Simulation summary

According to r2SCAN+rVV10, Fe₂Se₃V [P2₁/m] has a sliding energy barrier of 2.90 meV/Å^2 and a sliding barrier ΔE_slide (larger value if there are two inequivalent gaps) of 2.90 meV/Å^2.

At the r2SCAN+rVV10 level, GaNiSr₂ [R3m] shows a sliding energy barrier of 0.86 meV/Å^2 and a sliding barrier ΔE_slide (larger value if there are two inequivalent gaps) of 0.86 meV/Å^2.

At the r2SCAN+D4 level, S₁₂Ta₇ [C2/m] shows a sliding energy barrier of 1.69 meV/Å^2 and a sliding barrier ΔE_slide (larger value if there are two inequivalent gaps) of 1.69 meV/Å^2.

At the r2SCAN+rVV10 level, Br₄Fe₃O₄Sb₂ [Cmce] shows a sliding energy barrier of 9.07 meV/Å^2 and a sliding barrier ΔE_slide (larger value if there are two inequivalent gaps) of 9.07 meV/Å^2.

According to r2SCAN+rVV10, Ti2BCl2 [R-3m] has a sliding energy barrier of 1.04 meV/Å^2 and a sliding barrier ΔE_slide (larger value if there are two inequivalent gaps) of 1.04 meV/Å^2.

At the r2SCAN+rVV10 level, O₃SbTl [P6₃22] shows a sliding energy barrier of 5.59 meV/Å^2 and a sliding barrier ΔE_slide (larger value if there are two inequivalent gaps) of 5.59 meV/Å^2.

According to r2SCAN+rVV10, S₂₈Ti₁₅ [P3̄] has a sliding energy barrier of 3.16 meV/Å^2 and a sliding barrier ΔE_slide (larger value if there are two inequivalent gaps) of 3.16 meV/Å^2.

According to optB86b-vdW, I₃La₄Sn₂ [P3̄m1] has a sliding energy barrier of 1.40 meV/Å^2 and a sliding barrier ΔE_slide (larger value if there are two inequivalent gaps) of 1.40 meV/Å^2.

According to r2SCAN+D4, CdI2-type HfS₂ has a sliding energy barrier of 1.65 meV/Å^2 and a sliding barrier ΔE_slide (larger value if there are two inequivalent gaps) of 1.65 meV/Å^2.

According to vdW-DF3-opt2, In₃Se₄ [R3̄m] has a sliding energy barrier of 2.03 meV/Å^2 and a sliding barrier ΔE_slide (larger value if there are two inequivalent gaps) of 2.03 meV/Å^2.

At the r2SCAN+rVV10 level, Br₂Gd₂S [R3̄m] shows a sliding energy barrier of 1.22 meV/Å^2.

According to r2SCAN+D4, HfSiTe [I4/mmm] has a sliding energy barrier of 5.18 meV/Å^2 and a sliding barrier ΔE_slide (larger value if there are two inequivalent gaps) of 5.18 meV/Å^2.

According to r2SCAN+D4, Hf3Bi2N2 [R-3m] has a sliding energy barrier of 2.02 meV/Å^2 and a sliding barrier ΔE_slide (larger value if there are two inequivalent gaps) of 2.02 meV/Å^2.

At the optB86b-vdW level, ScSbS3 [R3m] shows a sliding energy barrier of 2.18 meV/Å^2 and a sliding barrier ΔE_slide (larger value if there are two inequivalent gaps) of 2.18 meV/Å^2.

According to r2SCAN+rVV10, 1T-HfTe₂ has a sliding energy barrier of 3.06 meV/Å^2 and a sliding barrier ΔE_slide (larger value if there are two inequivalent gaps) of 3.06 meV/Å^2.